DFT results

Q: What does r2SCAN meta-GGA give for AlMn₄W (No. 216)?
A: The volume of the unit cell (Z = 4) is 303.8 Å³ and the volume per atom is 12.66 Å³.

Q: What does DFT (PBEsol) give for PdBi2 (Pnnm)?
A: The volume of the conventional unit cell (6 atoms) is 156.3 Å³ and the volume per atom is 26.05 Å³.

Task: estimate the MACE-MPA-0 (machine-learned potential) result for CZTS (No. 40).
Answer: volume of the unit cell (Z = 4) 651.8 Å³ and volume per atom 20.37 Å³

Task: estimate the DFT (PBEsol) result for CuNiSr₂Sb₂ (No. 187).
Answer: volume of the unit cell (6 atoms) 149.4 Å³ and volume per atom 24.90 Å³

Q: What does PBE+D3 give for eskolaite (chromia)?
A: The conventional cell volume (hexagonal axes, Z = 6) is 286.5 Å³.

Task: estimate the r2SCAN meta-GGA result for Bi₂ZnO₄ (No. 12).
Answer: unit cell volume 214.7 Å³ and number of formula units Z 2

Q: What does optB86b-vdW give for BaAgGaSn2 (I4mm)?
A: The volume of the conventional unit cell (Z = 2) is 264.0 Å³.

Q: What does r2SCAN meta-GGA give for Zn₂MgS₃ (No. 156)?
A: The volume of the unit cell is 123.1 Å³ and the number of atoms in the cell is 6.

Task: estimate the HISS result for Co2Pd2SbAs (P4mm).
Answer: cell volume 86.20 Å³, number of formula units Z 1 and volume per atom 14.37 Å³

Task: estimate the r²SCAN+rVV10 result for copper(II) bromide (No. 14).
Answer: unit-cell volume 144.4 Å³ and number of formula units Z 2

Q: What does r2SCAN meta-GGA give for Tl₂BeSiTe₄ (No. 42)?
A: The unit cell volume (96 atoms) is 2887 Å³.

Q: What does PET-MAD-S 1.6 (machine-learned potential) give for CuBiBr4 (R-3m)?
A: The unit-cell volume (hexagonal axes) is 514.1 Å³, the number of atoms in the cell is 18 and the volume per atom is 28.56 Å³.

Task: estimate the PET-OMAD-S (machine-learned potential) result for Al₂In₄P₃Sb₂As (No. 146).
Answer: volume of the unit cell (hexagonal axes) 961.5 Å³ and number of atoms in the cell 36

Task: estimate the r2SCAN meta-GGA result for Ga₅In₂P₇ (No. 160).
Answer: cell volume V (hexagonal axes, Z = 3) 914.3 Å³ and volume per atom 21.77 Å³

Q: What does PET-OMat-S (machine-learned potential) give for AgInSn2 (P-6m2)?
A: The unit-cell volume is 216.2 Å³ and the number of atoms in the cell is 8.

Task: estimate the r2SCAN meta-GGA result for Sc₂HfB₆ (No. 191).
Answer: conventional cell volume 89.74 Å³ and number of atoms in the cell 9

Q: What does DFT (PBEsol) give for Sn₂Cr₅V (No. 115)?
A: The conventional cell volume (Z = 1) is 107.6 Å³.

Task: estimate the DFT (PBEsol) result for Ga₅P₂As₂Sb (No. 8).
Answer: cell volume (20 atoms) 453.0 Å³

Q: What does r2SCAN meta-GGA give for MoTiSi₃C₅ (No. 156)?
A: The volume of the unit cell is 114.1 Å³ and the number of formula units Z is 1.

Q: What does OFR2 give for A15 triniobium aluminide (No. 223)?
A: The unit cell volume is 136.8 Å³ and the number of atoms in the cell is 8.

Q: What does r²SCAN+rVV10 give for LaI₅ (No. 11)?
A: The unit-cell volume is 486.8 Å³ and the number of formula units Z is 2.

Task: estimate the DFT (PBEsol) result for Zn4S3Te (Cm).
Answer: unit cell volume 339.7 Å³ and number of formula units Z 2

Task: estimate the DFT (PBE) result for G-phase Co₁₆Hf₆Si₇.
Answer: unit-cell volume (Z = 4) 1453 Å³

Q: What does DFT (PBEsol) give for HfZrPb₂O₆ (No. 99)?
A: The unit cell volume is 142.4 Å³, the number of atoms in the cell is 10 and the volume per atom is 14.24 Å³.